Computed values

| crystal | symmetry | theory | result |
|---|---|---|---|
| Cs₂LiScI₆ | P-3m1, #164 | r2SCAN+rVV10 | in-plane (ab) hole effective mass 0.88 mₑ; mh* (∥ c) 1.6 mₑ |
| C₉H₉ClN₂O₂ | P-1, #2 | r2SCAN+rVV10 | effective mass of holes at 10° to the c-axis 1.6 mₑ; effective hole mass 5° away from the [1−10] direction 7.5 mₑ; effective hole mass 11° away from the [110] direction 13 mₑ |
| MnWO4 | C2/c | r2SCAN+U | effective hole mass 21° away from the [101] direction 1.2 mₑ; hole effective mass along the b axis 3.3 mₑ; effective hole mass 23° away from the [10−1] direction 6.6 mₑ |
| Li2CdUCl8 | P2/m | r2SCAN+U | effective mass of holes at 3° to the c-axis 12 mₑ; mh* (3° from a*) 25 mₑ |
| Li₂PaF₆ | P-31m, #162 | DFT (r2SCAN) | mh* (∥ c) 45 mₑ |
| C₅H₈NO₃PS | P2₁/c, #14 | r2SCAN+rVV10 | effective hole mass 22° away from the [101] direction 4.4 mₑ; hole effective mass along the b axis 5.0 mₑ |
| Rb₂CdPH | P2₁/m, #11 | r2SCAN+rVV10 | hole effective mass along the b axis 1.0 mₑ; effective mass of holes at 3° to the c-axis 4.7 mₑ; mh* (3° from a*) 24 mₑ |
| CaPd3O6 | Cmmm | DFT (r2SCAN) | mh* (∥ c) 0.61 mₑ; hole effective mass along the b axis 14 mₑ; a-axis hole mass mh,a 19 mₑ |